DFT results

* Hf2NiGeSi (C2/m), (010) surface, 7.7 Å film: HSE06 density of states within about 0.2 eV of the Fermi level 0.541 states/eV per atom
* In2CrGeSe6 (C2/c): r2SCAN+rVV10 net moment 0.00 μB/atom
* CsNa2Gd2(BO3)(PO4)2 (Cmcm): r2SCAN mean Bader charge (Cs) 0.91 e, mean Bader charge (Na) 0.90 e, mean Bader charge (Gd) 2.24 e, mean Bader charge (B) 2.40 e, mean Bader charge (P) 3.87 e, mean Bader charge (O) -1.57 e
* Cr2ZrO8 (Pmn21): r2SCAN field gradient Vzz (Zr) 1.10 ×10²¹ V/m², field gradient's asymmetry (Zr) 0.42, quadrupole coupling size (Zr) 4.69 MHz, highest NQR line (Zr) 1.36 MHz